DFT results

| formula | space group | functional | remark | result |
|---|---|---|---|---|
| Hg4SnSe4Te | R3m | DFT (PBE) | - | unit cell volume (hexagonal axes, 30 atoms) 780.5 Å³ |
| LiPdAl2 | Fm-3m | MACE-MPA-0 (machine-learned potential) | - | unit cell volume 226.6 Å³; number of formula units Z 4; volume per atom 14.16 Å³ |
| WTiC2 | R-3m | DFT (PBEsol) | - | unit cell volume (hexagonal axes, Z = 3) 120.1 Å³; volume per atom 10.01 Å³ |
| Rb2IBrF2 | Cmcm | r2SCAN meta-GGA | - | unit cell volume (24 atoms) 683.4 Å³ |
| NaSnN | P63mc | r²SCAN+D3(BJ) | - | unit cell volume (6 atoms) 102.3 Å³ |
| Ti3Mo5 | Imm2 | PET-OMAD-S (machine-learned potential) | - | unit cell volume 245.4 Å³; number of atoms in the cell 16 |
| Co2Ni3 | Fdd2 | r2SCAN meta-GGA | - | unit cell volume (40 atoms) 429.6 Å³; volume per atom 10.74 Å³ |
| GaAlP2 | R3m | SevenNet-0 (machine-learned potential) | - | unit cell volume (hexagonal axes, 12 atoms) 250.4 Å³ |
| Sr2CdGe2OS6 | P-421m | RPBE | - | unit cell volume (24 atoms) 626.4 Å³ |
| SnGe3 | P3m1 | GFN1-xTB (tight binding) | - | unit cell volume (4 atoms) 104.6 Å³ |
| Sr5Cu12HgSi6Se24 | C2 | r²SCANh | - | unit cell volume (Z = 2) 2279 Å³; volume per atom 23.74 Å³ |
| 2H-WSe2 | P63/mmc | DFT-LDA | - | unit cell volume 117.7 Å³; number of atoms in the cell 6 |
| Cu2V4O11 | C2/m | r²SCAN+rVV10 | - | unit cell volume (Z = 2) 366.2 Å³ |
| black orthorhombic CsPbI3 | - | HSE06 hybrid DFT | - | unit cell volume (20 atoms) 993.2 Å³ |
| AlSb | Cm | r²SCAN+rVV10 | - | unit cell volume (Z = 8) 487.4 Å³ |
| CaCu4In | F-43m | MACE-MPA-0 (machine-learned potential) | - | unit cell volume 385.9 Å³; number of atoms in the cell 24 |
| ZnIn2SiO6 | P-6m2 | PBE+D3(BJ) | - | unit cell volume 117.5 Å³; number of formula units Z 1 |
| Ba2LuWO6 | C2/m | HISS | - | unit cell volume (Z = 2) 284.9 Å³ |
| Pb4SnSe4Te | R3m | PET-OMAD-S (machine-learned potential) | - | unit cell volume (hexagonal axes, 30 atoms) 868.6 Å³ |
| orthorhombic YF3 | - | r²SCANh | - | unit cell volume 190.6 Å³; number of formula units Z 4 |
| cubic perovskite CaMoO3 | Pm-3m | DFT (PBEsol) | - | unit cell volume 60.25 Å³; number of atoms in the cell 5; volume per atom 12.05 Å³ |
| Cd2GeSiO6 | R3 | DFT (PBE) | - | unit cell volume (hexagonal axes, 30 atoms) 339.2 Å³; volume per atom 11.31 Å³ |
| PbCO3 | P3221 | rev-vdW-DF2 | - | unit cell volume 214.3 Å³; number of formula units Z 3 |
| Sr2SnMnO6 | P-3m1 | CHGNet 0.3.0 (machine-learned potential) | not the ground state | unit cell volume 146.1 Å³; number of atoms in the cell 10; volume per atom 14.61 Å³ |